Simulation summary

at 0 K, r²SCAN predicts that Cd2ZnSe3 (Imm2) has a largest clamped Pockels coefficient r of 4.31 pm/V, a clamped n³r over the permittivity along the field in the best direction of 7.23 pm/V and a largest clamped n³r of 72.4 pm/V.